First-principles data

FeIn2 (Fmmm)
functional: MACE-MPA-0 (machine-learned potential)
unit-cell volume: 462.8 Å³
number of formula units Z: 8

TiPtTe4 (P2/m)
functional: PBE+D3(BJ)
unit cell volume: 152.7 Å³
number of atoms in the cell: 6

Al4PSb3 (Cm)
functional: DFT-r2SCAN
unit cell volume: 434.3 Å³
number of atoms in the cell: 16

orthorhombic Cs1 N1 S1 (Amm2, No. 38)
functional: DFT-PBEsol
unit cell volume (Z = 2): 146.2 Å³
volume per atom: 24.36 Å³

type-a KCuF3
functional: r2SCAN+rVV10
cell volume (20 atoms): 260.2 Å³
volume per atom: 13.01 Å³

cubic RbGeI3
functional: PET-OMAD-S (machine-learned potential)
unit cell volume (5 atoms): 196.2 Å³

rhombohedral Ag32 O32 Po1 S8 Te7 (R3, No. 146)
functional: r2SCANh
unit-cell volume (hexagonal axes, Z = 3): 4013 Å³

cubic Co1 P1 Rh1 (F-43m, No. 216)
functional: MACE-MPA-0 (machine-learned potential)
cell volume V: 153.0 Å³
number of atoms in the cell: 12

orthorhombic In1 N3 Sc2 (Pmmn, No. 59)
functional: MACE-MPA-0+D3(BJ) (machine-learned potential)
cell volume V: 139.8 Å³
number of formula units Z: 2

monoclinic Cd1 Hg2 S2 Se1 Te1 Zn1 (Pm, No. 6)
functional: N12
unit cell volume: 215.1 Å³
number of formula units Z: 1

tetragonal Ga1 Mo1 Sb1 (I4mm, No. 107)
functional: DFT-PBEsol
volume of the conventional unit cell (6 atoms): 101.5 Å³

orthorhombic S2 Se3 Zn5 (Imm2, No. 44)
functional: DFT-PBEsol
cell volume V: 420.8 Å³
number of atoms in the cell: 20

orthorhombic Li1 Sb1 Sr1 (Pnma, No. 62)
functional: r2SCAN+rVV10
unit cell volume (Z = 4): 325.7 Å³
volume per atom: 27.14 Å³

cubic Al1 Nb1 O6 Pb2 (Fm-3m, No. 225)
functional: DFT-HSE06
volume of the conventional unit cell (40 atoms): 479.4 Å³

monoclinic Cd1 Cu2 Se1 Si1 Te3 (Cm, No. 8)
functional: DFT (LDA)
unit-cell volume (Z = 2): 409.0 Å³
volume per atom: 25.56 Å³

trigonal Cu3 Mg1 Zr2 (P-3m1, No. 164)
functional: DFT-PBE
conventional cell volume: 101.4 Å³
number of formula units Z: 1

Na5Ba4SrMg5Ga5Se20 (I-4)
functional: DFT-r2SCAN
cell volume V: 2174 Å³
number of formula units Z: 2

rhombohedral Ti3 W2 (R-3m, No. 166)
functional: EAM (force field)
volume of the conventional unit cell (hexagonal axes): 254.6 Å³
number of formula units Z: 3

monoclinic B2 Ba2 Hg1 O6 (C2/m, No. 12)
functional: DFT-r2SCAN
unit cell volume: 314.2 Å³
number of atoms in the cell: 22

cubic As7 Bi1 Ga8 (F-43m, No. 216)
functional: DFT-r2SCAN
unit-cell volume (Z = 4): 1524 Å³
volume per atom: 23.81 Å³

orthorhombic Fe2 Ni1 (Cmmm, No. 65)
functional: DFT-PBEsol
unit cell volume (12 atoms): 130.4 Å³

Zn3Se2Te (P63mc)
functional: PET-OMAD-S+D3(BJ) (machine-learned potential)
cell volume (12 atoms): 281.0 Å³

tetragonal Ag1 O1 (P4/mbm, No. 127)
functional: DFT-PBE
conventional cell volume: 114.3 Å³
number of formula units Z: 4

monoclinic Mo1 Ta1 Ti1 (C2/m, No. 12)
functional: DFT-r2SCAN
unit cell volume: 200.4 Å³
number of formula units Z: 4
volume per atom: 16.70 Å³